Simulation summary

Task: estimate the r2SCAN result for monoclinic Ga₂Zn₃Ba₂ (space group #12).
Answer: average atomic basin volume of barium from Bader analysis 30.8 Å^3, average atomic basin volume of zinc from Bader analysis 22.8 Å^3 and average atomic basin volume of gallium from Bader analysis 28.0 Å^3

Task: estimate the r2SCAN+rVV10 result for orthorhombic WTa₃S₈ (space group #44).
Answer: average atomic basin volume of tantalum from Bader analysis 12.4 Å^3, average atomic basin volume of tungsten from Bader analysis 13.5 Å^3 and average atomic basin volume of sulfur from Bader analysis 22.3 Å^3

Q: What does r2SCAN give for BaCoP (space group Cmce)?
A: The average atomic basin volume of barium from Bader analysis is 26.9 Å^3, the average atomic basin volume of cobalt from Bader analysis is 16.2 Å^3 and the average atomic basin volume of phosphorus from Bader analysis is 24.4 Å^3.

Task: estimate the r2SCAN+rVV10 result for trigonal IrPt₂Te₆ (space group #162).
Answer: average atomic basin volume of platinum from Bader analysis 21.1 Å^3, average atomic basin volume of iridium from Bader analysis 20.3 Å^3 and average atomic basin volume of tellurium from Bader analysis 26.6 Å^3

Q: What does r2SCAN give for orthorhombic Pt₅Ni₂Ta (space group #55)?
A: The average atomic basin volume of tantalum from Bader analysis is 11.5 Å^3, the average atomic basin volume of nickel from Bader analysis is 10.5 Å^3 and the average atomic basin volume of platinum from Bader analysis is 16.6 Å^3.

Task: estimate the r2SCAN+rVV10 result for monoclinic C₁₁H₁₂N₆O₃ (space group #9).
Answer: average atomic basin volume of carbon from Bader analysis 9.6 Å^3, average atomic basin volume of hydrogen from Bader analysis 4.9 Å^3, average atomic basin volume of oxygen from Bader analysis 16.0 Å^3 and average atomic basin volume of nitrogen from Bader analysis 12.7 Å^3

Q: What does r2SCAN give for monoclinic MoLu₂O₆ (space group #15)?
A: The average atomic basin volume of lutetium from Bader analysis is 11.6 Å^3, the average atomic basin volume of molybdenum from Bader analysis is 9.3 Å^3 and the average atomic basin volume of oxygen from Bader analysis is 12.9 Å^3.

Task: estimate the r2SCAN+rVV10 result for rhombohedral InCeBa₃S₆ (space group #167).
Answer: average atomic basin volume of barium from Bader analysis 26.4 Å^3, average atomic basin volume of cerium from Bader analysis 21.3 Å^3, average atomic basin volume of indium from Bader analysis 14.7 Å^3 and average atomic basin volume of sulfur from Bader analysis 30.6 Å^3